First-principles data

Task: estimate the DFT (r2SCAN) result for hexagonal Ti4GeC2S (P-6m2, #187).
Answer: Vzz at the S nucleus 2.53 ×10²¹ V/m², quadrupole asymmetry parameter for sulfur 0.00, modulus of the sulfur nuclear quadrupole coupling e²Qq/h 4.24 MHz and highest ν_NQR(S) 2.12 MHz

Task: estimate the DFT (r2SCAN) result for orthorhombic In2MoTi3 (Cmmm, #65).
Answer: Vzz at the Mo nucleus 4.58 ×10²¹ V/m², quadrupole asymmetry parameter for molybdenum 0.67, modulus of the molybdenum nuclear quadrupole coupling e²Qq/h 2.44 MHz and highest ν_NQR(Mo) 0.681 MHz

Q: What does DFT (r2SCAN) give for cubic Al6Sr4O12S (I-43m, #217)?
A: The Vzz at the S nucleus is 0.00 ×10²¹ V/m².

Task: estimate the r²SCAN+rVV10 result for NaCePu2Se4 (P2/m).
Answer: Vzz at the Na nucleus 0.09 ×10²¹ V/m², quadrupole asymmetry parameter for sodium 0.40, modulus of the sodium nuclear quadrupole coupling e²Qq/h 0.238 MHz and highest ν_NQR(Na) 0.122 MHz

Task: estimate the DFT (r2SCAN) result for orthorhombic MoNbB3 (Cmcm, #63).
Answer: Vzz at the Nb nucleus 4.02 ×10²¹ V/m², quadrupole asymmetry parameter for niobium 0.13, modulus of the niobium nuclear quadrupole coupling e²Qq/h 31.1 MHz, highest ν_NQR(Nb) 5.17 MHz, Vzz at the Mo nucleus 4.16 ×10²¹ V/m² and quadrupole asymmetry parameter for molybdenum 0.74

Task: estimate the DFT (r2SCAN) result for orthorhombic FeCr3Zr2 (Amm2, #38).
Answer: Vzz at the Fe nucleus 3.82 ×10²¹ V/m² and quadrupole asymmetry parameter for iron 0.90

Q: What does DFT (r2SCAN) give for tetragonal InZr2Hf (P4/mmm, #123)?
A: The Vzz at the Hf nucleus is -8.59 ×10²¹ V/m², the quadrupole asymmetry parameter for hafnium is 0.00, the modulus of the hafnium nuclear quadrupole coupling e²Qq/h is 700 MHz, the highest ν_NQR(Hf) is 150 MHz, the Vzz at the Zr nucleus is 1.40 ×10²¹ V/m² and the quadrupole asymmetry parameter for zirconium is 0.00.

Task: estimate the DFT (r2SCAN) result for monoclinic NbCr3Ag2S8 (P2/m, #10).
Answer: Vzz at the Nb nucleus 0.51 ×10²¹ V/m², quadrupole asymmetry parameter for niobium 0.05, modulus of the niobium nuclear quadrupole coupling e²Qq/h 3.94 MHz and highest ν_NQR(Nb) 0.656 MHz

Task: estimate the r²SCAN+U result for Cs2TlMoF6 (Fm-3m).
Answer: Vzz at the Cs nucleus 0.00 ×10²¹ V/m², Vzz at the Tl nucleus 0.00 ×10²¹ V/m², Vzz at the Mo nucleus 0.00 ×10²¹ V/m², Vzz at the F nucleus 7.07 ×10²¹ V/m² and quadrupole asymmetry parameter for fluorine 0.00

Task: estimate the DFT (r2SCAN) result for tetragonal AuCu2 (I4/mmm, #139).
Answer: Vzz at the Cu nucleus -0.36 ×10²¹ V/m², quadrupole asymmetry parameter for copper 0.00, modulus of the copper nuclear quadrupole coupling e²Qq/h 1.91 MHz and highest ν_NQR(Cu) 0.954 MHz

Task: estimate the DFT (r2SCAN) result for tetragonal Zn2RhBaGe (P4/mmm, #123).
Answer: Vzz at the Ba nucleus -0.32 ×10²¹ V/m², quadrupole asymmetry parameter for barium 0.00, modulus of the barium nuclear quadrupole coupling e²Qq/h 1.85 MHz, highest ν_NQR(Ba) 0.924 MHz, Vzz at the Rh nucleus 1.64 ×10²¹ V/m² and quadrupole asymmetry parameter for rhodium 0.00

Task: estimate the DFT (r2SCAN) result for orthorhombic AlZn14Ag (Amm2, #38).
Answer: Vzz at the Ag nucleus 6.68 ×10²¹ V/m², quadrupole asymmetry parameter for silver 0.06, Vzz at the Al nucleus 3.12 ×10²¹ V/m², quadrupole asymmetry parameter for aluminum 0.22, modulus of the aluminum nuclear quadrupole coupling e²Qq/h 11.1 MHz and highest ν_NQR(Al) 3.29 MHz

Task: estimate the r²SCAN+rVV10 result for monoclinic C12H12Br2CdN2 (C2/c, #15).
Answer: Vzz at the N nucleus -7.57 ×10²¹ V/m², quadrupole asymmetry parameter for nitrogen 0.16, modulus of the nitrogen nuclear quadrupole coupling e²Qq/h 3.74 MHz, highest ν_NQR(N) 2.96 MHz, Vzz at the Cd nucleus 9.53 ×10²¹ V/m² and quadrupole asymmetry parameter for cadmium 0.43

Task: estimate the DFT (r2SCAN) result for orthorhombic PtNiSc2 (Amm2, #38).
Answer: Vzz at the Ni nucleus -3.36 ×10²¹ V/m², quadrupole asymmetry parameter for nickel 0.06, modulus of the nickel nuclear quadrupole coupling e²Qq/h 13.1 MHz and highest ν_NQR(Ni) 6.58 MHz

Task: estimate the r²SCAN+rVV10 result for rhombohedral Sn2CaI6 (R-3m, #166).
Answer: Vzz at the Ca nucleus 0.20 ×10²¹ V/m², quadrupole asymmetry parameter for calcium 0.00, modulus of the calcium nuclear quadrupole coupling e²Qq/h 0.199 MHz, highest ν_NQR(Ca) 0.043 MHz, Vzz at the Sn nucleus 0.70 ×10²¹ V/m² and quadrupole asymmetry parameter for tin 0.00

Q: What does DFT (r2SCAN) give for hexagonal La8Te (P-62m, #189)?
A: The Vzz at the Te nucleus is -11.0 ×10²¹ V/m² and the quadrupole asymmetry parameter for tellurium is 0.00.